First-principles data

Mg6RuO8 (Fm-3m) was studied in r²SCAN, where its theoretical energy gap equals 0.4 eV.

Within r2SCAN+rVV10, the Al (110)/1L-WSe2 junction is found to have an unrelaxed separation energy per unit area of 0.443 J m-2, an interfacial separation d_int of 2.869 Å and a WF of the contact of 4.058 eV.

Within r2SCAN with HSE06 band edges, an aluminum vacancy (VAl) in MoAl2O6 (P4_2/mnm) is found to have a number of unpaired electrons in the +1 charge state of 0.00, a number of unpaired electrons in the -2 charge state of 1 and a number of unpaired electrons in the -3 charge state of 0.00.

the (0001) Bi surface (P6_3/mmc) (10.4 Å thick film) was studied in PBEsol, where its work function equals 4.0 eV. In the lab, Bi (rhombohedral, R-3m) shows a work function of 4.34 eV.

Within HISS, the (010) Cu2LaF6 surface (C2/m) (6.1 Å thick film) is found to have a net magnetic moment μ of 0.1 Bohr magnetons per atom.

Within HSE06, Li4AsN3 (Ibca) is found to have a theoretical minimum direct energy gap of 4.49 eV.

Within rVV10, Sn2CoI6 (C2/m) (keeping the CoPb2I6 lattice) (remark: without LO-TO splitting) is found to have a highest Γ-point phonon frequency of 145 cm⁻¹.

Within r²SCAN, Ga3InP3As (Amm2) (uniaxial [001] strain of -1%) (remark: without LO-TO splitting) is found to have a highest Γ-point phonon frequency of 365 cm⁻¹.

Within HSE06 with spin–orbit coupling, hole carriers in Ti2Bi2O7 (C2/m) is found to have a Seebeck coefficient (1e+18 cm⁻³ doping, 600 K) of 688 μV K⁻¹, a Seebeck coefficient (1e+19 cm⁻³ doping, 600 K) of 490 μV K⁻¹, a Seebeck coefficient (1e+20 cm⁻³ doping, 600 K) of 294 μV K⁻¹ and a Seebeck coefficient (1e+21 cm⁻³ doping, 600 K) of 117 μV K⁻¹.

Within r2SCAN+rVV10, MoSe2 on InSe is found to have a binding energy per unit area of 14.2 meV/Å², an interface spacing of 3.52 Å and an interface dipole (ID) of -0.0168 eV.

La4PSe2S (P2/m) was studied in r2SCAN+rVV10, where its B0 equals 78 GPa.

PbTc/a-ZrO2 was studied in r²SCAN (remark: a learned potential made the glass), where its Φm of the separated electrode equals 3.920 eV and its unrelaxed interfacial separation energy per unit area equals 0.296 J m-2.